Q: What does r2SCAN+U give for F2FeO4PSr [No. 14]?
A: The energy above hull is 0.0 meV/atom and the density is 4.19 g/cm³.

Task: estimate the r²SCAN result for Cr2Pu5S12 [C2/m].
Answer: energy above hull 6 meV/atom, cohesive energy 4.80 eV/atom, density 6.61 g/cm³ and formation energy with spin-orbit coupling -1.714 eV/atom

Task: estimate the r2SCAN+rVV10 result for Na4Y3UTe8 [R-3m].
Answer: energy above hull 3 meV/atom, cohesive energy 4.19 eV/atom, density 5.32 g/cm³ and formation energy with spin-orbit coupling -1.454 eV/atom

Q: What does r2SCAN+rVV10 give for Cs2PbI4 [C2/m]?
A: The energy above hull is 20 meV/atom, the cohesive energy is 2.84 eV/atom, the density is 4.97 g/cm³ and the formation energy with spin-orbit coupling is -1.303 eV/atom.